DFT results

In6NP4As (P3m1) was studied in GFN1-xTB (tight binding) (remark: without LO-TO splitting), where its maximum zone-center phonon frequency (no LO-TO splitting) equals 406 cm⁻¹.

Within r²SCAN, orthorhombic AmTaN3 (Pnma) is found to have a saturation magnetic polarisation Js of 0.93 T and a spin polarization ratio at the Fermi level of 100 %.

orthorhombic Sc4AsTe3 (Cmmm) was studied in GGA-PBEsol, where its bulk modulus B equals 73 GPa.

P-4m2 HgCdTe2(100) [zincblende (110)] on a R-3c Al2O3(01-12) substrate was studied in r2SCAN+rVV10 with HSE06 band edges, where its ΔEv (HgCdTe2 relative to Al2O3) equals 3.18 eV and its ΔEc (HgCdTe2 relative to Al2O3) equals -4.58 eV.

Within r2SCAN+rVV10, monoclinic Rb3SnBiSb2 (Cm) is found to have a volume of 41.2 Å³ per atom.

The point defect F_S in hexagonal KNbS2 (P6_3/mmc) was studied in HSE, where its trap level Et − Ev (0/+) equals 0.39 eV, its trap depth Ec − Et (0/+) equals 0.89 eV, its trap level Et − Ev (-/0) equals 0.97 eV, its trap depth Ec − Et (-/0) equals 0.32 eV, its trap level Et − Ev (2-/-) equals 1.26 eV and its trap depth Ec − Et (2-/-) equals 0.02 eV.

Within MACE-MPA-0 (machine-learned potential), triclinic Sc3AuO6 (P-1) is found to have a formation energy of -2.78 eV per atom.

Ba5Ag2N2 (C2/m) was studied in r2SCAN+rVV10, where its average partial charge on barium by Bader partitioning equals 1.12 e, its average partial charge on silver by Bader partitioning equals -0.99 e and its average partial charge on nitrogen by Bader partitioning equals -1.81 e.

Within r²SCAN, monoclinic Zr5Al (Cm) is found to have a formation energy of -0.12 eV per atom.

Within r²SCAN, Ru-99 Mossbauer data on trigonal Ba6Ca2Ru3TaO18 (P3m1) is found to have a ⟨δ⟩ relative to Ru metal of 0.09 mm/s.

The (110) surface of RuCuGa2 (P4/mmm) (4.4 Å film) was studied in GGA-PBEsol, where its average DOS within approximately ±0.2 eV of the Fermi level equals 0.619 states/eV per atom.

Within PET-MAD-S 1.6 (machine-learned potential), Sn5S2Se3 (I4/mmm) (on the lattice of Pb5S2Se3) is found to have a lowest zone-center optical phonon frequency (negative if imaginary) of -109.3 cm⁻¹.

Within r²SCAN, triclinic Y3TaO7 (P-1) is found to have an rms atomic displacement of yttrium per Cartesian direction at 298 K of 0.068 Å, an rms atomic displacement of tantalum per Cartesian direction at 298 K of 0.058 Å and an rms atomic displacement of oxygen per Cartesian direction at 298 K of 0.085 Å.

Within r²SCAN, orthorhombic Ta7B4C4 (Immm) is found to have a shortest B–B distance of 1.82 Å, a minimum Ta–C interatomic distance of 2.12 Å and a minimum Ta–B interatomic distance of 2.34 Å.

Within HSE, antiperovskite Ti3InN (under biaxial strain of +1% in the (001) plane) is found to have a volume of 14.3 Å³ per atom.

Within r²SCAN, tetragonal Y3PdCu2 (P4/mmm) is found to have a free-carrier plasma energy without interband screening of 4.93 eV, a lowest bare plasma energy over all polarisations of 4.20 eV, a lowest bulk plasmon energy of 11.79 eV, a negative of the ratio of the real to the imaginary part of the permittivity at 633 nm of 0.62, a percentage of solar radiation absorbed by an opaque slab of 39 % and a luminous transmittance of a 10 nm thick film of 52 %.